- LaFeGeN (P4/nmm): r²SCAN ω_p 3.31 eV, RMS Fermi velocity 4.60 ×10⁵ m/s, ρ_0λ product 21.5 ×10⁻¹⁶ Ω m², minimum plasma frequency 2.05 eV, largest principal value of ω_p 3.79 eV, ρλ product along the best axis 16.3 ×10⁻¹⁶ Ω m²
- V3InSb5 (P6/mmm): r2SCAN+rVV10 ω_p 2.69 eV, RMS Fermi velocity 3.52 ×10⁵ m/s, ρ_0λ product 25.6 ×10⁻¹⁶ Ω m², minimum plasma frequency 1.86 eV, largest principal value of ω_p 3.02 eV, ρλ product along the best axis 21.0 ×10⁻¹⁶ Ω m²
- HfNbZn2 (P4/mmm): r²SCAN ω_p 4.81 eV, RMS Fermi velocity 5.38 ×10⁵ m/s, ρ_0λ product 12.1 ×10⁻¹⁶ Ω m², minimum plasma frequency 3.68 eV, largest principal value of ω_p 5.29 eV, ρλ product along the best axis 9.80 ×10⁻¹⁶ Ω m²
- Fe2MnAl (P4/mmm): r²SCAN ω_p 3.80 eV, RMS Fermi velocity 3.41 ×10⁵ m/s, ρ_0λ product 14.2 ×10⁻¹⁶ Ω m², minimum plasma frequency 3.39 eV, largest principal value of ω_p 4.00 eV, ρλ product along the best axis 13.8 ×10⁻¹⁶ Ω m²
- Nb5B2Sb (I4/mcm): r²SCAN ω_p 2.77 eV, RMS Fermi velocity 4.14 ×10⁵ m/s, ρ_0λ product 28.8 ×10⁻¹⁶ Ω m², minimum plasma frequency 2.43 eV, largest principal value of ω_p 3.36 eV, ρλ product along the best axis 20.5 ×10⁻¹⁶ Ω m²
- Y3Pt4Zn2 (C2/m): r²SCAN ω_p 3.87 eV, RMS Fermi velocity 4.62 ×10⁵ m/s, ρ_0λ product 16.5 ×10⁻¹⁶ Ω m², minimum plasma frequency 3.23 eV, largest principal value of ω_p 4.49 eV, ρλ product along the best axis 12.4 ×10⁻¹⁶ Ω m²
- MgAg5Al2 (I4/mmm): r²SCAN ω_p 7.55 eV, RMS Fermi velocity 12.7 ×10⁵ m/s, ρ_0λ product 11.3 ×10⁻¹⁶ Ω m², minimum plasma frequency 7.38 eV, largest principal value of ω_p 7.86 eV, ρλ product along the best axis 10.5 ×10⁻¹⁶ Ω m²
- Ta3RhAl2C (Fd-3m): r²SCAN ω_p 2.62 eV, RMS Fermi velocity 3.45 ×10⁵ m/s, ρ_0λ product 27.2 ×10⁻¹⁶ Ω m²
- Zr3TiBi2 (Immm): r²SCAN ω_p 2.23 eV, RMS Fermi velocity 3.34 ×10⁵ m/s, ρ_0λ product 35.3 ×10⁻¹⁶ Ω m², minimum plasma frequency 2.20 eV, largest principal value of ω_p 2.27 eV, ρλ product along the best axis 33.4 ×10⁻¹⁶ Ω m²
- Sr2Ca3Si7 (P-62m): r²SCAN ω_p 2.49 eV, RMS Fermi velocity 4.86 ×10⁵ m/s, ρ_0λ product 39.9 ×10⁻¹⁶ Ω m², minimum plasma frequency 1.15 eV, largest principal value of ω_p 4.00 eV, ρλ product along the best axis 16.1 ×10⁻¹⁶ Ω m²
- Sc2Pt2Si3 (Cmcm): r²SCAN ω_p 2.48 eV, RMS Fermi velocity 3.17 ×10⁵ m/s, ρ_0λ product 29.0 ×10⁻¹⁶ Ω m², minimum plasma frequency 1.82 eV, largest principal value of ω_p 3.06 eV, ρλ product along the best axis 20.3 ×10⁻¹⁶ Ω m²
- Pt2AgGe4 (C2/m): r²SCAN ω_p 5.35 eV, RMS Fermi velocity 7.85 ×10⁵ m/s, ρ_0λ product 13.9 ×10⁻¹⁶ Ω m², minimum plasma frequency 3.79 eV, largest principal value of ω_p 5.99 eV, ρλ product along the best axis 11.3 ×10⁻¹⁶ Ω m²
- SrPdCuSbAs (P4/nmm): r²SCAN ω_p 3.94 eV, RMS Fermi velocity 6.89 ×10⁵ m/s, ρ_0λ product 22.5 ×10⁻¹⁶ Ω m², minimum plasma frequency 2.54 eV, largest principal value of ω_p 4.48 eV, ρλ product along the best axis 17.4 ×10⁻¹⁶ Ω m²
- Mg3Ag6Ga2 (C2/m): r²SCAN ω_p 5.57 eV, RMS Fermi velocity 9.34 ×10⁵ m/s, ρ_0λ product 15.6 ×10⁻¹⁶ Ω m², minimum plasma frequency 5.42 eV, largest principal value of ω_p 5.81 eV, ρλ product along the best axis 14.5 ×10⁻¹⁶ Ω m²
- La6FeSn2 (Fm-3m): r²SCAN ω_p 2.94 eV, RMS Fermi velocity 3.91 ×10⁵ m/s, ρ_0λ product 22.9 ×10⁻¹⁶ Ω m²
- Y2RhCu (P4/mmm): r²SCAN ω_p 5.72 eV, RMS Fermi velocity 6.60 ×10⁵ m/s, ρ_0λ product 10.0 ×10⁻¹⁶ Ω m², minimum plasma frequency 5.71 eV, largest principal value of ω_p 5.76 eV, ρλ product along the best axis 9.52 ×10⁻¹⁶ Ω m²
- Au8Zn2Si (Immm): r²SCAN ω_p 6.62 eV, RMS Fermi velocity 10.1 ×10⁵ m/s, ρ_0λ product 11.9 ×10⁻¹⁶ Ω m², minimum plasma frequency 5.88 eV, largest principal value of ω_p 7.19 eV, ρλ product along the best axis 10.1 ×10⁻¹⁶ Ω m²
- RhZn2 (I4_1/amd): r²SCAN ω_p 4.36 eV, RMS Fermi velocity 5.32 ×10⁵ m/s, ρ_0λ product 15.0 ×10⁻¹⁶ Ω m², minimum plasma frequency 2.90 eV, largest principal value of ω_p 4.93 eV, ρλ product along the best axis 12.1 ×10⁻¹⁶ Ω m²
- IrBi4 (I4_1/a): r2SCAN+rVV10 ω_p 3.84 eV, RMS Fermi velocity 6.64 ×10⁵ m/s, ρ_0λ product 23.2 ×10⁻¹⁶ Ω m², minimum plasma frequency 3.62 eV, largest principal value of ω_p 4.25 eV, ρλ product along the best axis 19.5 ×10⁻¹⁶ Ω m²
- MgZrZn2 (P4/mmm): r²SCAN ω_p 5.08 eV, RMS Fermi velocity 5.97 ×10⁵ m/s, ρ_0λ product 12.1 ×10⁻¹⁶ Ω m², minimum plasma frequency 4.64 eV, largest principal value of ω_p 5.29 eV, ρλ product along the best axis 11.1 ×10⁻¹⁶ Ω m²
- SrPd2Al5 (Immm): r²SCAN ω_p 4.98 eV, RMS Fermi velocity 7.83 ×10⁵ m/s, ρ_0λ product 16.6 ×10⁻¹⁶ Ω m², minimum plasma frequency 4.44 eV, largest principal value of ω_p 5.57 eV, ρλ product along the best axis 14.1 ×10⁻¹⁶ Ω m²
- indium monotelluride (P6_3/mmc): r2SCAN+rVV10 ω_p 4.79 eV, RMS Fermi velocity 9.19 ×10⁵ m/s, ρ_0λ product 20.4 ×10⁻¹⁶ Ω m², minimum plasma frequency 4.13 eV, largest principal value of ω_p 5.91 eV, ρλ product along the best axis 14.1 ×10⁻¹⁶ Ω m²
- Sc4PSe3 (I4/mmm): r²SCAN ω_p 4.60 eV, RMS Fermi velocity 6.34 ×10⁵ m/s, ρ_0λ product 15.2 ×10⁻¹⁶ Ω m², minimum plasma frequency 2.41 eV, largest principal value of ω_p 5.37 eV, ρλ product along the best axis 11.3 ×10⁻¹⁶ Ω m²
- SrYAg2 (P4/mmm): r²SCAN ω_p 4.71 eV, RMS Fermi velocity 5.07 ×10⁵ m/s, ρ_0λ product 12.1 ×10⁻¹⁶ Ω m², minimum plasma frequency 4.33 eV, largest principal value of ω_p 4.89 eV, ρλ product along the best axis 11.4 ×10⁻¹⁶ Ω m²